crystal  space group  case  method  result
Ag2BeSnS4  I-4  Li on Be's site, in the growth that favours it most  r2SCAN with HSE06 band edges  E_form at the VBM (q = +1) 1.04 eV; E_form at the VBM (q = 0) 1.16 eV; E_form at the VBM (q = -1) 1.32 eV
Ta2Eu4Na2K2O13  C2/c, #15  -  r2SCAN shifted to the HSE06 gap  n_∞ 1.85; ε_∞ 3.44; refractive index at 589 nm 1.90; long-wavelength birefringence 0.026; Δn(589 nm) 0.035; ν_d 21
CdMgSi2As4  I-4, #82  -  r2SCAN  average Mg vibrational frequency ω_av 243 cm^-1; average Cd vibrational frequency ω_av 100 cm^-1; average Si vibrational frequency ω_av 335 cm^-1; average As vibrational frequency ω_av 172 cm^-1
Nb-Co-Ir compound NbCo2Ir  Ama2, #40  -  r2SCAN  density of states at the Fermi level with spin-orbit coupling 0.55 per eV per atom; E_coh with spin-orbit coupling 5.75 eV/atom
lithium dysprosium thulium selenide Li3Dy2TmSe6  C2/m, #12  -  r2SCAN  hole effective mass perpendicular to the ab plane 0.36 m_0; effective hole mass parallel to a 1.8 m_0; hole effective mass along the b axis 1.8 m_0
Ni-Pt compound Ni3Pt2  P-1, #2  -  r2SCAN  average partial charge on nickel by Bader partitioning 0.28 e; average partial charge on platinum by Bader partitioning -0.41 e
Ni(NO3)2·2H2O  P21/c  -  r2SCAN+U+rVV10  magnetic moment at the Ni site 1.72 μ_B
Al3CuAs2Te2  P-4m2, #115  in the CuGa3As2Te2 lattice  r2SCAN  lowest optical-branch frequency at the BZ center (negative for an imaginary mode) 54.01 cm^-1